Crystal, Symmetry, Theory, Remark, Magnetic moment per atom [μB/atom]
NiSnO3, #161, DFT-PBEsol, not the ground state, 0.40